Calculated properties

At the r2SCAN+rVV10 level, Sr3Sb2O (No. 55) shows a minimum strontium–oxygen bond distance d_min of 2.38 Å and a shortest Sb–Sb distance of 2.85 Å.
According to DFT-r2SCAN, K2Mg(SO4)2·2H2O (No. 2) has a principal component of the electric field gradient at the potassium site of -1.60 ×10²¹ V/m², a potassium electric field gradient (EFG) asymmetry parameter of 0.11, an absolute value of eQV_zz/h at the potassium nucleus of 2.34 MHz, a highest K NQR frequency of 1.17 MHz, a principal component of the electric field gradient at the magnesium site of -1.31 ×10²¹ V/m² and a magnesium electric field gradient (EFG) asymmetry parameter of 0.74.
According to r2SCAN shifted to the HSE06 gap with spin–orbit coupling, Ba2PoF2 (No. 139) has a real part of the refractive index at 589 nm with the electric field perpendicular to c of 2.42 and a real part of the refractive index for E ∥ c at 589 nm of 2.19.
According to DFT-r2SCAN, HgCu2SbSe4 (I-42m) (remark: doubtful: the average over energy may be far from the value at the Fermi level itself, and can even change the other way) has an electronic DOS in a window of about ±0.4 eV centered on the Fermi energy of 0.319 states/eV per atom.
At the DFT-r2SCAN level, SrSF (Cmce) shows a Fröhlich electron-phonon coupling parameter for holes of 3.43, a polaron binding energy E_p (holes) of 129 meV and a mean polar LO phonon energy of 35 meV.
At the r2SCAN+rVV10 shifted to the HSE06 gap level, Cs3Sm2HoTe6 (No. 12) shows a long-wavelength index of refraction of 2.48, a high-frequency dielectric constant of 6.14, a 589 nm refractive index of 2.79, a long-wavelength refractive-index anisotropy of 0.121, a double refraction for 589 nm light of 0.233 and a direct optical absorption onset E_onset at 1 μm⁻¹ of 2.71 eV.
According to DFT-r2SCAN, Mg2ZrTiO6 (No. 12) has a ΔH_f of -3.18 eV per atom.
According to DFT-r2SCAN, PtAu2Sn8 (No. 12) has an unscreened Drude plasma frequency ħω_p of 5.45 eV, a smallest principal value of unscreened ħω_p of 4.86 eV, a first (lowest) plasmon energy of 12.66 eV, a plasmonic quality factor −ε_1/ε_2 at 633 nm of 0.91, a total solar absorptance of an opaque surface of 23 % and a T_vis of a 10 nm film of 14 %.
According to r2SCAN+DMFT at 600 K with a fixed double counting, paramagnetic, La4Mg3Ni2 (No. 10) has a band gap of the paramagnetic state from DMFT of 0.0 eV, a ratio of the DMFT effective mass to the band mass of 1.03, a Sommerfeld coefficient γ per formula unit from DMFT of 18.1 mJ/(mol K²), a largest instantaneous local magnetic moment along one axis from DMFT of 0.98 μ_B and a max. long-lived local moment m_z (DMFT, PM phase) of 0.04 μ_B.
At the DFT-r2SCAN level, Ca2LaCu2Al7 (No. 166) shows a (ρλ)_max (worst transport axis) of 28.3 ×10⁻¹⁶ Ω m².
According to DFT-r2SCAN, Mg5Rh (C2/m) has a computed electronic band gap of 0.00 eV.
At the r2SCAN+rVV10 level, Ba6IrP2Br3 (No. 12) (300 K) shows a lattice thermal conductivity κ_L of an individual 100 nm crystallite along the a axis of 1.3 W m-1 K-1, a κ_L along b in a single 100 nm grain of 1.2 W m-1 K-1 and a κ_L along c in a single 100 nm grain of 0.89 W m-1 K-1.
According to r2SCAN+U, rhombohedral LaNiO3 has a ΔH_f of -2.48 eV per atom.
According to DFT-r2SCAN, LiC10 (No. 65) has a compression modulus of 150 GPa.
At the DFT-HSE06 level, KMgPu2Cl8 (No. 10) shows a computed electronic band gap of 0.10 eV.
At the DFT-r2SCAN level, MgTiO3 (No. 2) shows a mean Mg Bader volume of 5.1 Å^3, a mean Ti Bader volume of 7.8 Å^3 and a mean O Bader volume of 18.6 Å^3.